DFT results

monoclinic Ti4Ni3Pt3 [C2/m] ((2,2) superlattice) was studied in MACE-MPA-0 (machine-learned potential), where its volume equals 14.5 Å3/atom.

The (210) surface of Fe8Ni [I4/mmm] was studied in r²SCAN, where its specific surface energy equals 2.63 J/m^2.